Calculations on MgMnCo2 (space group P4/mmm, tetragonal) (-0.75% biaxial strain in the (001) plane) with PBEsol+DMFT yield a largest lasting moment of a d shell in the paramagnet of 2.772 μB and a largest instantaneous moment of a d shell of 3.133 μB.
Calculations on Sc3Co4P4 (space group Immm, orthorhombic) with r2SCAN yield a largest spin moment within a sphere of 0.54 μB and a best other order less best altermagnet of -2.6 meV per magnetic atom.
With SevenNet-0 (machine-learned potential), we obtain for Ir2NiSn (space group P4/mmm, tetragonal) a volume of 15.2 Å³ per atom.
With HSE06, we obtain for C14H18N12O8Zn (space group P-1) a computed least direct gap of 4.11 eV and a computed band gap with spin-orbit coupling of 4.08 eV.
Calculations on ZrNb5C5 (space group C2/m, monoclinic) with r2SCAN yield an interband ε2 (0.5 eV) of 57, an interband ε2 (0.75 eV) of 40, an interband ε2 (1 eV) of 31, an interband ε2 (1.25 eV) of 27, an interband ε2 (1.5 eV) of 22 and an interband ε2 (2 eV) of 22.
With B1WC, we obtain for the point defect Ru_i^0 in KRuTeO6 (space group P312, trigonal) (27-atom cell) (remark: not the ground state) a computed widest gap near the Fermi level of 1.087 eV, a computed gap between filled and empty levels of 0.000 eV, a net spin moment of the cell of 7 μB and a largest spin moment on one atom of 1.499 μB.
With r2SCAN, we obtain for NbMnGe(11-21) surface (space group P-62m, hexagonal) (remark: on the MnGe side of (11−21), with the saddle 0.62 eV below the gas) a barrier to splitting gaseous H2 in r2SCAN of 0 eV.
With r2SCAN, we obtain for SmCuCd (space group P-62m, hexagonal) an electron phonon coupling lambda of 0.50, a three lowest branches share of lambda of 24 %, a superconducting temperature without 4f moments of 0.76 K, a superconducting temperature anisotropic without 4f moments of 0.81 K, a superconducting temperature by McMillan's formula without 4f moments of 0.86 K and a superconducting temperature by Allen and Dynes formula without 4f moments of 0.88 K.
Calculations on Rb5NbO4F2 (space group Amm2, orthorhombic) with r2SCAN yield an electron density of states mass of 0.58 m_e, an effective density of conduction states at 300 K of 1.1e+19 per cm³, a distance to the next conduction band of 1.60 eV, a hole mass of 6.8 m_e, a hole density of states mass of 15 m_e and an effective density of valence states at 300 K of 1.5e+21 per cm³.
Calculations on TiTa8V (space group R-3m, rhombohedral) with r2SCAN yield a bulk modulus of 178 GPa.
Calculations on Y4Sb2Te (space group I-42d, tetragonal) with r²SCAN+rVV10 yield a volume of 27.4 Å³ per atom.
With r²SCAN+U, we obtain for LaCu3Ni4O12 (space group Im-3, cubic) a nearest neighbours (Cu–O) of 1.86 Å, a nearest neighbours (Ni–O) of 1.95 Å and a nearest neighbours (La–O) of 2.59 Å.
With r²SCAN+rVV10, we obtain for Ba2MgZn3As4 (space group P42/mcm, tetragonal) a shear modulus of 30 GPa and a Young's modulus of 75 GPa.
With r2SCAN, we obtain for Ca2Pt4AlSi3 (space group P-4m2) a mean Bader basin volume (Ca) of 12.8 Å³, a mean Bader basin volume (Pt) of 26.1 Å³, a mean Bader basin volume (Al) of 6.5 Å³ and a mean Bader basin volume (Si) of 13.1 Å³.
Calculations on Sr4Al2Ge2BiAs (space group Pm, monoclinic) with r2SCAN yield a mean distance from As to its nearest neighbour of 2.373 Å and a mean distance from Bi to its nearest neighbour of 2.638 Å.
With r2SCAN, we obtain for W2Mn2Fe2GaAl (space group P-4m2, tetragonal) a formation energy of -0.03 eV per atom.
Calculations on Rb2NaVOF5 (space group I4mm, tetragonal) (at 300 K) with r²SCAN+U yield a frequency below which heat is carried (50%) of 48 cm-1 and a frequency below which heat is carried (90%) of 124 cm-1.
Calculations on TaNb2Se4S2 (space group Cm, monoclinic) with r²SCAN+rVV10 yield an elastic constant (C11) of 169 GPa, an elastic constant (C12) of 54.7 GPa, an elastic constant (C13) of 8.7 GPa, an elastic constant (C22) of 173 GPa, an elastic constant (C23) of 7.9 GPa and an elastic constant (C33) of 48.6 GPa.
Calculations on hole transport in HfVO4F (space group C2/m, monoclinic) with r²SCAN with spin–orbit coupling (remark: The holes are so heavy that they may hop rather than move in bands, which the calculation assumes) yield a highest power factor over relaxation time (300 K) of 10 ×10¹⁰ W/(m K² s), a highest power factor over relaxation time (600 K) of 9.0 ×10¹⁰ W/(m K² s) and a highest power factor over relaxation time (900 K) of 7.8 ×10¹⁰ W/(m K² s).
Calculations on TlNaCdSnS4 (space group I-4) with r2SCAN yield a hole mass (harmonic mean over directions) of 1.984 m_e.
With r²SCAN, Reuss's bound at 300 K, we obtain for Al2Ge2O7 (space group C2/c, monoclinic) a Reuss bulk modulus at 300 K by r2SCAN of 114.4 GPa.
Calculations on Ni3Te2Se4 (space group C2/m, monoclinic) with r2SCAN yield a field gradient Vzz (Te) of 38.5 ×10²¹ V/m² and a field gradient's asymmetry (Te) of 0.14.
Calculations on Ti2In2N (space group R-3m) with r2SCAN yield a shear modulus of 42 GPa and a Young's modulus of 112 GPa.
With r2SCAN, we obtain for the (100) surface of MgPd5Te (space group P4/mmm) (ending in MgPd2 over Pd3Te) a work function of 4.40 eV.